Calculated properties

## CaCu$_2$Hf (P4/mmm)
r2SCAN meta-GGA results
phonon contribution to the basal-plane electrical resistivity at 300 K: 22.05 micro-ohm cm
phonon-limited electrical resistivity ρ$_c$ at 300 K: 80.08 micro-ohm cm
electron-phonon interaction constant lambda: 0.408
electron mean free path (EMFP) at 300 K: 4.857 nm